DFT results

Crystal; Symmetry; Method; Remark; Result
hcp Hf; P63/mmc; r²SCAN+rVV10; -; "unit cell volume 44.18 Å³; number of atoms in the cell 2"
dysprosium thulium germanide (Dy2Tm3Ge4); #14; r2SCAN meta-GGA; -; "unit cell volume 417.2 Å³; number of atoms in the cell 18; volume per atom 23.18 Å³"
copper silicide (CuSi3); #65; r2SCAN meta-GGA; -; "unit cell volume 2678 Å³; number of formula units Z 38"
calcium gold phosphide (CaAuP); #194; r2SCAN meta-GGA; -; unit cell volume (Z = 2) 124.8 Å³
RbKNpO4; I4mm; r2SCAN meta-GGA; -; unit cell volume (14 atoms) 253.0 Å³
RhCo3Al4 intermetallic; #123; DFT (PBEsol); -; unit cell volume (Z = 1) 93.95 Å³
nickel silver antimonide (Ni12AgSb3); #123; r2SCAN meta-GGA; -; unit cell volume (Z = 1) 199.4 Å³
lutetium cobalt silicide (LuCoSi3); #65; r2SCAN meta-GGA; -; "unit cell volume 312.4 Å³; number of formula units Z 4; volume per atom 15.62 Å³"
Ca2PdZn2 intermetallic; #12; HISS; -; "unit cell volume 226.1 Å³; number of atoms in the cell 10"
B2AlN3; #119; DFT-LDA; -; unit cell volume (12 atoms) 85.08 Å³
Ti12Ir2CuNi intermetallic; #202; DFT (PBEsol); -; "unit cell volume 957.3 Å³; number of atoms in the cell 64; volume per atom 14.96 Å³"
magnesium indium manganese sulfide (Mg2In3MnS8); #166; DFT (PBEsol); -; "unit cell volume (hexagonal axes) 894.8 Å³; number of formula units Z 3"
AlTaO4; I41md; DFT (PBEsol); -; unit cell volume (Z = 4) 248.0 Å³
thallium ruthenium oxide (TlRuO3); #163; r2SCAN meta-GGA; -; unit cell volume (20 atoms) 335.4 Å³
lithium vanadium oxide (Li8VO6); #148; DFT (PBE); -; "unit cell volume (hexagonal axes) 373.6 Å³; number of formula units Z 3; volume per atom 8.301 Å³"
Ta2FeRu3Al2 intermetallic; #115; r2SCAN meta-GGA; -; unit cell volume (Z = 1) 112.8 Å³
thallium metaphosphate; #19; r2SCAN meta-GGA; -; "unit cell volume 1298 Å³; number of formula units Z 16"
SrLaMnO4; I4mm; r2SCAN meta-GGA; -; unit cell volume (14 atoms) 188.2 Å³
SnCdSSe; R3m; DFT-LDA; -; "unit cell volume (hexagonal axes) 267.0 Å³; number of formula units Z 3"
Cu6Fe2GeS8; #115; DFT (PBEsol); not the ground state; "unit cell volume 282.6 Å³; number of formula units Z 1; volume per atom 16.62 Å³"
Sc2(SeO3)3; R3m; r²SCAN+rVV10; -; "unit cell volume (hexagonal axes) 647.6 Å³; number of atoms in the cell 42; volume per atom 15.42 Å³"
Ta7Cr6 intermetallic; #166; r2SCAN meta-GGA; -; "unit cell volume (hexagonal axes) 594.4 Å³; number of atoms in the cell 39; volume per atom 15.24 Å³"
Ti2WGe2; Pmc21; r2SCAN meta-GGA; -; unit cell volume (10 atoms) 155.2 Å³
Sr2PtAu; Amm2; PET-OMat-S (machine-learned potential); -; "unit cell volume 228.0 Å³; number of atoms in the cell 8; volume per atom 28.50 Å³"
lithium magnesium zirconium oxide (Li2MgZrO4); #119; r²SCAN+rVV10; -; "unit cell volume 157.0 Å³; number of formula units Z 2"
B3N2P; #119; GFN1-xTB (tight binding); -; "unit cell volume 93.57 Å³; number of atoms in the cell 12; volume per atom 7.798 Å³"
GaAl2PAs2; Imm2; revPBE+D3(BJ); -; "unit cell volume (12 atoms) 257.4 Å³; volume per atom 21.45 Å³"
Nb2WMo2 intermetallic; #12; DFT (PBEsol); -; unit cell volume (Z = 2) 161.3 Å³
hafnium iron boride (HfFe2B2); #139; r2SCAN meta-GGA; -; unit cell volume (10 atoms) 104.6 Å³
strontium tin niobium oxide (SrSnNb2O8); #12; r2SCAN meta-GGA; -; "unit cell volume 391.6 Å³; number of formula units Z 2; volume per atom 16.32 Å³"
Si2H2Cl4; #14; rVV10; -; unit cell volume (16 atoms) 356.8 Å³
Sr2GaO3Br; P4/nmm; r²SCAN+rVV10; -; "unit cell volume 231.4 Å³; number of formula units Z 2"